[r2SCAN] Sr-Al-Bi compound Sr5Al2Bi in I4/mcm: elastic stiffness C11 = 48.3 GPa, elastic stiffness C12 = 13.8 GPa, elastic stiffness C13 = 19.2 GPa, elastic stiffness C33 = 33.1 GPa, elastic stiffness C44 = 20.8 GPa, elastic stiffness C66 = 21.6 GPa